Calculated properties

orthorhombic CaPd3O6 in Cmmm | r2SCAN | average QTAIM charge of Ca 1.60 e | average QTAIM charge of Pd 1.33 e | average QTAIM charge of O -0.93 e